Calculated properties

At the PBEsol level, MnNi14Sn in P4/mmm shows a cell volume (16 atoms) of 176.2 Å³.

At the MACE-MPA-0 (machine-learned potential) level, GeO8PbSiSn in Pmmm shows a unit-cell volume of 136.3 Å³, a number of formula units Z of 1 and a volume per atom of 11.36 Å³.

According to PBEsol, La5O12Si2 in C2/m has a cell volume of 534.9 Å³ and a number of atoms in the cell of 38.

According to r2SCAN, InRu6V5 in Immm has a unit cell volume of 334.3 Å³ and a number of formula units Z of 2.